Computed values

Crystal, Space group, Case, Method, Debye temperature from elastic constants [K]
PbVO3 (lead vanadium oxide), "P21/m, no. 11", -, r2SCAN, 306.8
intermetallic Zr2HgAl, "P4/mmm, no. 123", -, SOGGA, 296.3
CsScSSe, "R3m, no. 160", -, LDA, 291.9
intermetallic NbV6Mo2, "C2/m, no. 12", -, PBEsol, 367.5
Li2MgCl4 (lithium magnesium chloride), "Cmmm, no. 65", -, PBEsol, 336.4
IrSbTe, "Pmn21, no. 31", constrained to the IrAsTe lattice, PBEsol, 322.6
BaCaZn, I4mm, -, LDA, 200.5
intermetallic Mo2IrCo, "I4/mmm, no. 139", -, PBEsol, 470.2
intermetallic RuCo4NiCu2, "Immm, no. 71", -, SevenNet-l3i5 (machine-learned potential), 420.8
CuCoCl3Br, "P1, no. 1", -, PET-OMat-S (machine-learned potential), 132.8
PtO2F, "C2221, no. 20", -, PBEsol, 179.8
ordered Cd0.8Hg0.2O, "C2/m, no. 12", -, PBEsol, 274.8
Hf2MoIn, P4/mmm, -, HSE06, 278.6
NaScTe2, P-3m1, -, LDA, 242.2
intermetallic CoPd7Pt, "Imm2, no. 44", -, PET-OMat-S (machine-learned potential), 286.0
Sr4Cu3NiGe2Si2, "Fmm2, no. 42", -, MACE-MPA-0 (machine-learned potential), 266.1
La2Ru2Ga2C (lanthanum ruthenium gallium carbide), "C2/m, no. 12", -, PBEsol, 274.4
intermetallic ZnNi2Ga, "P4/mmm, no. 123", -, PBEsol, 387.6
intermetallic TaRu3, "I4/mmm, no. 139", constrained to the TaAl3 lattice, r2SCAN, 372.3
intermetallic TiV6Mn2, "C2/m, no. 12", -, PBEsol, 437.8
intermetallic NiAgSn8, "C222, no. 21", -, PBEsol, 197.5
PbCdSTe, R3m, -, LDA, 135.9